Task: estimate the DFT (r2SCAN) result for CaCuGe2Ni in I-4m2.
Answer: ε1 at 633 nm -1.1 and imaginary relative permittivity (2nk) at 633 nm 5.8

Task: estimate the DFT (r2SCAN) result for Ti2CP in P63/mmc.
Answer: ε1 at 633 nm 8.4 and imaginary relative permittivity (2nk) at 633 nm 19

Q: What does DFT (r2SCAN) give for AcCd5 in P6/mmm?
A: The ε1 at 633 nm is -6.0 and the imaginary relative permittivity (2nk) at 633 nm is 30.

Q: What does r2SCAN+U give for Mg6ZnCrO8 in P4/mmm?
A: The ε1 at 633 nm is 2.3 and the imaginary relative permittivity (2nk) at 633 nm is 0.24.